SiO2(100) (I-42d) grown on tetragonal AlInP2(100) [zincblende (110)]; r2SCAN+rVV10 with HSE06 band edges; valence-band offset (film minus the substrate) -3.86 eV; conduction-band offset (film minus the substrate) 1.78 eV
R3m GeTe(11-20) on P42/nmc HfO2(100), fit 3; r2SCAN+rVV10 with HSE06 band edges; valence-band offset (film minus the substrate) 3.86 eV; conduction-band offset (film minus the substrate) -1.74 eV
orthorhombic K2SO4(001) grown on hexagonal CdSe(10-10); r2SCAN+rVV10 with HSE06 band edges; valence-band offset (film minus the substrate) -2.05 eV; conduction-band offset (film minus the substrate) 4.08 eV
chalcopyrite CuAlTe2(110) grown on cubic GaSb(110); r2SCAN+rVV10; valence-band offset (film minus the substrate) -0.36 eV
cubic BeSe(110) grown on cubic CdTe(110); r2SCAN+rVV10 with HSE06 band edges; valence-band offset (film minus the substrate) -0.78 eV; conduction-band offset (film minus the substrate) 1.27 eV
rhombohedral Y6WO12(01-12) grown on monoclinic Ba3P14(010); r2SCAN+rVV10 with HSE06 band edges; valence-band offset (film minus the substrate) -2.42 eV; conduction-band offset (film minus the substrate) -0.44 eV
P-4m2 Si3Ge(110) [diamond structure (100)] on I4/mmm BaO2(001); r2SCAN+rVV10 with HSE06 band edges; valence-band offset (film minus the substrate) 0.76 eV; conduction-band offset (film minus the substrate) -2.27 eV
tetragonal CdSnAs2(110) grown on tetragonal InGaAs2(100) [zincblende (110)]; r2SCAN+rVV10 with HSE06 band edges (remark: not checked against measurements); valence-band offset (film minus the substrate) 0.00 eV; conduction-band offset (film minus the substrate) -0.37 eV
orthorhombic RuP2(010) grown on hexagonal ZnO(11-20); r2SCAN+rVV10 with HSE06 band edges; valence-band offset (film minus the substrate) 1.55 eV; conduction-band offset (film minus the substrate) 0.0698 eV
cubic Si(110) grown on cubic Ge(110), lattice match 3; r2SCAN+rVV10 with HSE06 band edges; valence-band offset (film minus the substrate) -0.960 eV; conduction-band offset (film minus the substrate) -0.516 eV; vs lab value: the interface of Ge with Si: conduction band offset = 0.16 eV (Si's edge is the higher, average over several interfaces, amorphous or crystalline overlayers, photoemission); the interface of Si with Ge: valence band offset = 0.74 eV (in size, Ge grown on Si, not strain-free)
F-43m TiNiSn(110) on Pm-3m BaSnO3(100), fit 3; r2SCAN+rVV10 with HSE06 band edges; valence-band offset (film minus the substrate) 2.70 eV; conduction-band offset (film minus the substrate) 0.712 eV
rhombohedral RbLaSe2(10-14) grown on orthorhombic AlInN2(100) [wurtzite (11-20)]; r2SCAN+rVV10 with HSE06 band edges; valence-band offset (film minus the substrate) 0.12 eV; conduction-band offset (film minus the substrate) 0.48 eV
P3221 SiO2(10-10) on Cmc21 Si2N2O(110); r2SCAN+rVV10 with HSE06 band edges; valence-band offset (film minus the substrate) -1.24 eV; conduction-band offset (film minus the substrate) -0.03 eV
tetragonal Cu2HgGeS4(110) grown on rhombohedral GeSb2Te4(0001); r2SCAN+rVV10 with HSE06 band edges; valence-band offset (film minus the substrate) -0.792 eV
chalcopyrite MgGeP2(001) grown on tetragonal InGaAs2(001) [zincblende (100)]; HSE (remark: not checked against measurements); valence-band offset (film minus the substrate) -0.73 eV; conduction-band offset (film minus the substrate) 0.76 eV
F-43m InSb(110) on Cmce P(010); r2SCAN+rVV10 with HSE06 band edges; valence-band offset (film minus the substrate) -0.12 eV; conduction-band offset (film minus the substrate) -0.43 eV
cubic CaO(100) grown on orthorhombic BaBr2(100); r2SCAN+rVV10 with HSE06 band edges; valence-band offset (film minus the substrate) 2.22 eV; conduction-band offset (film minus the substrate) 2.34 eV
Pnma TlAgTe(101) on Fm-3m PbSe(100); r2SCAN+rVV10 with HSE06 band edges; valence-band offset (film minus the substrate) 0.03 eV
palmierite-type Sr3V2O8(01-12) grown on cubic Si(110); r2SCAN+rVV10 with HSE06 band edges; valence-band offset (film minus the substrate) -3.89 eV; conduction-band offset (film minus the substrate) 0.229 eV
Fm-3m AgCl(110) on P21/c LaTaO4(100); r2SCAN+rVV10 with HSE06 band edges; valence-band offset (film minus the substrate) 1.60 eV; conduction-band offset (film minus the substrate) -1.04 eV
tetragonal CuInSe2(101) grown on tetragonal CuInS2(101), lattice match 2; r2SCAN+rVV10 (remark: not checked against measurements); valence-band offset (film minus the substrate) 0.16 eV; conduction-band offset (film minus the substrate) -0.17 eV; vs lab value: the interface of CuInS2 with CuInSe2 (chalcopyrite): valence band offset = 0.87 eV (in size, XPS)
orthorhombic BiVO4(010) grown on t-HfO2(001); r2SCAN+rVV10 with HSE06 band edges; valence-band offset (film minus the substrate) 0.452 eV; conduction-band offset (film minus the substrate) -2.30 eV
cubic VFeSb(110) grown on half-Heusler LiAlGe(110); r2SCAN+rVV10 with HSE06 band edges; valence-band offset (film minus the substrate) -0.59 eV; conduction-band offset (film minus the substrate) 0.53 eV
cubic Mg2Ge(110) grown on cubic Li2S(110), lattice match 3; r2SCAN+rVV10 with HSE06 band edges; valence-band offset (film minus the substrate) 2.59 eV; conduction-band offset (film minus the substrate) -1.31 eV